Computed values

formula, space group, system, functional, remark, result
Sc3InGaN5, Imm2, -, r2SCAN+rVV10, -, cell volume per atom 11.2 Å^3/atom
ordered AlAs0.5P0.5, No. 115, "As-on-Al antisite defect, in the growth that favours it most", r2SCAN with HSE06 band edges, -, defect formation energy of the +2 charge state for EF at the valence band edge -0.21 eV; defect formation energy of the +1 charge state for EF at the valence band edge 0.44 eV; defect formation energy of the 0 charge state for EF at the valence band edge 1.61 eV; defect formation energy of the -1 charge state for EF at the valence band edge 4.04 eV; defect formation energy of the -2 charge state for EF at the valence band edge 6.34 eV
Ca3Pt7Si4, C2/m, -, DFT-r2SCAN, -, dNN(Pt–Si) 2.40 Å; dNN(Ca–Pt) 2.90 Å; dNN(Ca–Si) 2.96 Å
MgScRhO4, No. 74, -, DFT-r2SCAN, -, static dielectric constant κ 12.1
LuScCu2Si2, No. 187, 2 + 2 superlattice, rMS-RPBEl, -, DOS within ~0.4 eV of EF 0.403 states/eV per atom
Y3Ta3OsIr4PtSb6, No. 25, -, DFT-r2SCAN, -, density 11.57 g/cm^3; formation energy with respect to competing phases 17 meV per atom; E_coh 6.07 eV per atom
Y4Ni3Ge12, No. 25, -, DFT-r2SCAN, -, Ge 4p orbital occupancy per atom 2.8; EF-referenced center of mass of the occupied Ge 4p partial DOS -3.56 eV
Cs4Au2PBi, Amm2, -, DFT-PBEsol, doubtful: two programs disagree under PBEsol, conduction-band effective mass 0.47 mₑ
NiIr3, No. 187, -, DFT-r2SCAN, -, CIELAB lightness L* 86; a* coordinate in CIELAB color space -1; CIELAB b* 1; C* (CIELAB color) 1
Zr2Ta3Ir (10-11), No. 194, "outermost layer Ir, subsurface Ta and, on the other side, outermost layer Ta, subsurface Zr", DFT-r2SCAN, -, avg. surface energy γs 2.70 J/m^2; average tensile surface stress (τ11 + τ22)/2 2.3 N/m
ordered Mg0.25Hg0.75Te, No. 215, -, r2SCAN+rVV10, -, cell volume per atom 34.4 Å^3/atom
MgHf4Se8, No. 12, -, DFT-r2SCAN, -, Drude plasma frequency 3.13 eV; rms band velocity at the Fermi level 5.22 ×10⁵ m/s; ρ·λ 27.0 ×10⁻¹⁶ Ω m²; lowest plasma frequency ωp 0.80 eV; Drude plasma energy (maximum over directions) 3.83 eV; ρ0λ along the best axis 17.9 ×10⁻¹⁶ Ω m²